Calculated properties

Q: What does vdW-DF-cx give for TaNbO$_5$ (P2$_1$/m)?
A: The unit cell volume is 195.2 Å³ and the number of atoms in the cell is 14.

Q: What does r²SCAN+U give for Cr$_2$O$_3$F (P2$_1$)?
A: The unit cell volume is 119.5 Å³, the number of atoms in the cell is 12 and the volume per atom is 9.960 Å³.

Q: What does r2SCAN give for CaNb2O(P4O13)(P2O7) (C2/m)?
A: The unit cell volume is 1674 Å³ and the number of formula units Z is 4.

Task: estimate the PBEsol+D3 result for As$_2$S$_2$Se (I4$_1$md) (remark: doubtful: it relaxed to a cell whose proportions differ from the given one's by over 8%).
Answer: unit cell volume 490.1 Å³ and number of atoms in the cell 20

Q: What does PBEsol give for KRbAg2ZrTe4 (P2)?
A: The unit cell volume (9 atoms) is 296.7 Å³.

Q: What does PBE give for Ti$_2$VB$_2$ (P4/mbm)?
A: The unit cell volume (Z = 2) is 111.5 Å³.

Q: What does r²SCAN+U give for CaCe$_3$V$_4$O$_{16}$ (P$\bar{4}$m2)?
A: The unit cell volume (24 atoms) is 342.0 Å³ and the volume per atom is 14.25 Å³.

Q: What does N12 give for AgZnBi (C2/m) (remark: doubtful)?
A: The unit cell volume is 263.4 Å³, the number of atoms in the cell is 12 and the volume per atom is 21.95 Å³.

Task: estimate the LAK result for ZrRu$_2$Si$_2$ (I4/mmm).
Answer: unit cell volume 158.7 Å³, number of formula units Z 2 and volume per atom 15.87 Å³

Q: What does r2SCAN give for Y$_{12}$Ni$_6$P (Im$\bar{3}$)?
A: The unit cell volume is 897.6 Å³, the number of formula units Z is 2 and the volume per atom is 23.62 Å³.

Q: What does PET-MAD-S 1.6 (machine-learned potential) give for Zr$_2$PdSi$_2$ (Immm)?
A: The unit cell volume (10 atoms) is 168.8 Å³.

Q: What does rev-vdW-DF2 give for MgSn$_3$O$_4$ (P4mm)?
A: The unit cell volume (Z = 1) is 143.4 Å³.

Q: What does PBEsol give for In5Sn6 (C2/m)?
A: The unit cell volume is 592.7 Å³, the number of formula units Z is 2 and the volume per atom is 26.94 Å³.

Task: estimate the PBE+D3(BJ) result for BiSbTe$_3$ (R3m).
Answer: unit cell volume (hexagonal axes) 488.3 Å³ and number of atoms in the cell 15

Q: What does r²SCAN+rVV10 give for CsCu$_3$S$_2$ (P$\bar{3}$m1)?
A: The unit cell volume (6 atoms) is 157.3 Å³.

Q: What does PBEsol give for Ni$_4$TiSiO$_8$ (F$\bar{4}$3m)?
A: The unit cell volume is 540.8 Å³, the number of atoms in the cell is 56 and the volume per atom is 9.656 Å³.

Q: What does SevenNet-0 (machine-learned potential) give for CrRu2Rh6 (C2/m)?
A: The unit cell volume is 252.6 Å³, the number of formula units Z is 2 and the volume per atom is 14.03 Å³.

Q: What does SevenNet-l3i5+D3(BJ) (machine-learned potential) give for SiSSe (P2$_1$/c)?
A: The unit cell volume (12 atoms) is 291.8 Å³ and the volume per atom is 24.32 Å³.

Task: estimate the r²SCAN+D3(BJ) result for BaZnO2 (Cmcm).
Answer: unit cell volume 244.8 Å³ and number of atoms in the cell 16

Q: What does r2SCAN give for copper magnesium tin selenide (I$\bar{4}$2m)?
A: The unit cell volume is 384.2 Å³ and the number of formula units Z is 2.

Task: estimate the HSE06 result for La$_3$SmN$_4$ (Pm$\bar{3}$m) (remark: doubtful: the run may have ended in a false, metastable or unconverged electronic or spin state).
Answer: unit cell volume 143.5 Å³ and number of formula units Z 1

Q: What does SevenNet-0 (machine-learned potential) give for cubic rubidium magnesium fluoride?
A: The unit cell volume (5 atoms) is 70.42 Å³ and the volume per atom is 14.08 Å³.

Task: estimate the r²SCAN+rVV10 result for Co$_2$Pt$_3$Si$_{10}$ (I4/mmm).
Answer: unit cell volume 431.9 Å³ and number of formula units Z 2

Task: estimate the PBE result for FeHI (P6$_3$/mmc) (remark: not the ground state; doubtful).
Answer: unit cell volume (6 atoms) 122.6 Å³ and volume per atom 20.44 Å³